{"compound": "Zr-Ag-Bi compound Zr6AgBi2", "space_group": "P-62m", "method": "DFT (r2SCAN)", "interband ε_2 at 3 eV": 12, "interband ε_2 at 5 eV": 8.9}
{"compound": "uranium platinum silicide (UPt2Si2)", "space_group": "I4/mmm", "method": "MACE-MPA-0 (machine-learned potential)", "formation energy per atom [eV per atom]": -0.72}